* Li<sub>4</sub>SeO<sub>5</sub> (C2/c), substitutional Mg on the Li site, frac. coords [0.2, 0.34, 0.15], Wyckoff symbol 8f: r2SCAN with HSE06 band edges emission FWHM at room temperature for hole capture in charge state 0 0.88 eV